DFT results

Q: What does HSEsol give for CsTlWO4 (space group Pnma)?
A: The cell volume V (28 atoms) is 647.4 Å³.

Task: estimate the DFT (PBE) result for MnFe2CoNi2 (space group P2/m).
Answer: cell volume V (Z = 1) 70.47 Å³ and volume per atom 11.74 Å³

Q: What does r2SCAN+U give for IrV3O9 (space group C2/c)?
A: The cell volume V is 798.7 Å³, the number of atoms in the cell is 52 and the volume per atom is 15.36 Å³.

Q: What does r2SCAN meta-GGA give for La5Os2O12 (space group C2/m)?
A: The cell volume V (Z = 2) is 576.5 Å³ and the volume per atom is 15.17 Å³.

Q: What does r2SCAN meta-GGA give for AgZnAl (space group P3m1)?
A: The cell volume V (Z = 1) is 47.46 Å³.

Task: estimate the HSE06 hybrid DFT result for Li3AuS2 (space group Ibam).
Answer: cell volume V 410.6 Å³ and number of formula units Z 4

Q: What does DFT (PBEsol) give for Ir4CuAl3 (space group Pmmm)?
A: The cell volume V (Z = 1) is 105.4 Å³.

Task: estimate the r2SCAN+rVV10 result for PdPt2Cl6 (space group C2/m).
Answer: cell volume V (18 atoms) 406.8 Å³

Task: estimate the DFT (PBEsol) result for Ac2ZnGe (space group Fm-3m).
Answer: cell volume V (16 atoms) 450.6 Å³

Q: What does rVV10 give for NbS2 (space group P6_3/mmc)?
A: The cell volume V (Z = 4) is 236.7 Å³.

Task: estimate the r2SCAN meta-GGA result for Y4GeP3 (space group Pm-3m).
Answer: cell volume V (8 atoms) 187.9 Å³

Q: What does r2SCAN meta-GGA give for Pd3CuAu4 (space group Cmmm)?
A: The cell volume V is 253.6 Å³, the number of atoms in the cell is 16 and the volume per atom is 15.85 Å³.